{"compound": "tetragonal CrGeO4 (110) surface", "space_group": "I4_1md, #109", "system": "d_slab = 4.4 Å", "method": "BEEF-vdW", "surface IP [eV]": 6.89}
{"compound": "orthorhombic ordered Sb2Se1.5S1.5 (011) surface", "space_group": "Pmc2_1, #26", "system": "top layer S, then S, from the bulk band edges", "method": "r2SCAN+rVV10", "surface IP [eV]": 6.02}
{"compound": "Cs2HfO3", "space_group": "Cmce", "system": "(010) surface", "method": "DFT (r2SCAN)", "surface IP [eV]": 3.76}
{"compound": "monoclinic ordered Cd0.375Zn0.625Br2 (100) surface", "space_group": "C2, #5", "method": "DFT (r2SCAN)", "surface IP [eV]": 6.83}
{"compound": "anti-PbCl2-type dirubidium telluride (001) surface", "system": "d_slab = 10.9 Å", "method": "WC", "surface IP [eV]": 2.82, "experiment": "Rb2Te (phase not stated): surface ionisation energy = 3.7 eV (photoemission threshold)"}
{"compound": "cubic ZnMo2O4 (100) surface", "space_group": "Fd-3m, #227", "system": "top layer Mo2O4, then Zn, from the bulk band edges", "method": "hybrid DFT (HSE06)", "surface IP [eV]": 4.20}
{"compound": "monoclinic Sr3Al2P4 (110) surface", "space_group": "C2/c, #15", "system": "top layer AlP, then Sr, from the bulk band edges", "method": "hybrid DFT (HSE06)", "surface IP [eV]": 4.07}
{"compound": "monoclinic Ca2Mg2As3 (10-1) surface", "space_group": "C2/m, #12", "system": "top layer Mg, then CaAs2, from the bulk band edges", "method": "hybrid DFT (HSE06)", "surface IP [eV]": 3.76}
{"compound": "orthorhombic Rb3Ti2Cl9 (021) surface", "space_group": "Cmc2_1, #36", "system": "top layer Rb2Cl6, then Ti, from the bulk band edges", "method": "r2SCAN+U+rVV10", "surface IP [eV]": 5.21}
{"compound": "tetragonal In2AlP3 (100) surface", "space_group": "I-4m2, #119", "system": "top layer In2AlP3, then In2AlP3, from the bulk band edges", "method": "hybrid DFT (HSE06)", "surface IP [eV]": 5.73}
{"compound": "ilmenite NiTiO3", "space_group": "R-3", "system": "(01-12) surface, ending in O over O and NiTi, from the bulk band edges", "method": "r2SCAN+U", "surface IP [eV]": 6.59}
{"compound": "rhombohedral Cs4BeP2 (10-10) surface", "space_group": "R-3m, #166", "system": "d_slab = 8.6 Å", "method": "HLE16", "surface IP [eV]": 1.58}
{"compound": "orthorhombic ZrSe3 (zirconium triselenide)", "space_group": "Cmcm, #63", "system": "(110) slab, top layer Se, then Zr, from the bulk band edges", "method": "hybrid DFT (HSE06)", "surface IP [eV]": 5.41}
{"compound": "alpha-Al2O3", "space_group": "R-3c", "system": "(0001) surface", "method": "r2SCAN+rVV10", "surface IP [eV]": 6.64}
{"compound": "triclinic C8H18Cu3N12O6S2 (10-1) surface", "space_group": "P-1, #2", "system": "top layer N, then CuHO, from the bulk band edges", "method": "r2SCAN+rVV10", "surface IP [eV]": 6.05}
{"compound": "VPtSe4", "system": "P_{Se} defect (site 3 of 4) in a sheet, doped with 6.25% phosphorus", "method": "DFT (r2SCAN)", "remark": "doubtful", "IP [eV]": 5.41}
{"compound": "orthorhombic NiMoO4 (nickel(II) molybdate)", "space_group": "Cmcm, #63", "system": "(110) slab, d_slab = 9.4 Å", "method": "r2SCAN+rVV10", "remark": "doubtful", "surface IP [eV]": 5.68}
{"compound": "triclinic ordered Hf0.875Zr0.125O2 (001) surface", "space_group": "P-1, #2", "system": "top layer 2 O, then 2 Hf, 2 O, 2 O, 2 Hf, 2 O, 2 O and 2 Hf, from the bulk band edges", "method": "hybrid DFT (HSE06)", "surface IP [eV]": 7.61}
{"compound": "gibbsite (ATH)", "system": "(001) slab", "method": "r2SCAN+rVV10", "surface IP [eV]": 6.13}
{"compound": "monoclinic AuAsO4 (10-1) surface", "space_group": "C2/c, #15", "system": "top layer O, then O and AuAs, from the bulk band edges", "method": "DFT (r2SCAN)", "surface IP [eV]": 8.48}
{"compound": "orthorhombic Co2Mn3O8 (100) surface", "space_group": "Pmn2_1, #31", "system": "top layer Mn (out of MnO), then O (out of MnO) and O, from the bulk band edges", "method": "r2SCAN+U", "surface IP [eV]": 5.76}
{"compound": "rhombohedral MgBiO3 (11-20) surface", "space_group": "R-3, #148", "system": "d_slab = 8.4 Å", "method": "r2SCAN+D3(BJ)-ATM", "surface IP [eV]": 6.19}
{"compound": "trigonal Ba2CaTe3 (10-10) surface", "space_group": "P-3m1, #164", "system": "top layer Te (out of BaTe), then Ba (out of BaTe) and CaTe, from the bulk band edges", "method": "r2SCAN+rVV10", "surface IP [eV]": 5.84}
{"compound": "monoclinic CoC2O4·2H2O (20-1) surface", "system": "top layer 2 H, then O and CoC2O4, from the bulk band edges", "method": "hybrid DFT (HSE06)", "surface IP [eV]": 5.45}